* ZnH2C4O6 (C2): DFT (r2SCAN) heat of formation -1.0 eV/atom
* double perovskite Ba$_{2}$MgMoO$_{6}$, temperature: 300: r2SCAN+U phonon thermal conductivity κ$_{ph}$ in the direction where it is highest, from the Boltzmann equation with r2SCAN+U at room temperature 7.10 W m⁻¹ K⁻¹, r2SCAN+U BTE mean phonon thermal conductivity at room temperature neglecting phonon-isotope scattering 7.17 W m⁻¹ K⁻¹, r2SCAN+U BTE 4ph share of heat-carrying phonon scattering at room temperature 6 %, phonon mean free path at 50% cumulative lattice thermal conductivity at room temperature (BTE, r2SCAN+U) 46.9 nm
* Fe4Ni (R-3m): DFT (r2SCAN) net magnetization 2.4 μB per atom; vs measured: Fe0.8Ni0.2 (alloy): saturation moment per atom 2.22 μB
* CsB$_{2}$F$_{7}$ (C2): DFT (PBE) ρ$_{calc}$ 2.51 g/cm³, energy relative to competing phases 7 meV atom⁻¹, E$_{coh}$ per atom 5.08 eV/atom
* Ga$_{2}$TeS$_{2}$ (I4$_{1}$md): r2SCAN+rVV10 ρ$_{calc}$ 4.34 g/cm³, energy relative to competing phases -18 meV atom⁻¹, E$_{coh}$ per atom 3.63 eV/atom
* gamma-TiAl (P4/mmm), at a pressure of 15 GPa: DFT (PBEsol) lowest zone-center optical phonon frequency (negative if imaginary) 309.9 cm^-1, phonon-limited in-plane resistivity ρ$_{ab}$ at room temperature 13.94 uOhm cm, phonon-induced electrical resistivity in the c direction at room temperature 25.90 uOhm cm, electron-phonon coupling parameter 0.443, mean free path l$_{e}$ of conduction electrons at room temperature 5.619 nm; vs measured: TiAl (phase not stated) at ambient pressure: resistivity 48.5 μΩ cm (fused sample)
* HfCl2F2 (P2/c): r2SCAN+rVV10 minimum optical vibrational frequency 22 cm^-1, wavenumber of the highest vibrational mode at the Brillouin zone center with TO–LO splitting 546 cm^-1, total width of the hyperbolic bands 203 cm^-1, frequency of the softest polar mode 85 cm^-1
* CsSmCdTe3 (Cmcm): DFT (r2SCAN) ρ$_{calc}$ 5.49 g/cm³, energy relative to competing phases -19 meV atom⁻¹; vs measured: density 5.689 g/cm³ (orthorhombic, calculated from X-ray cell)